[r2SCAN] MoCo2Zn2 (Cmmm): resistivity times mean free path along worst axis = 40.3 ×10⁻¹⁶ Ω m²
[r2SCAN] Mg2NiRuGe2 (Ibam): resistivity times mean free path along worst axis = 28.6 ×10⁻¹⁶ Ω m²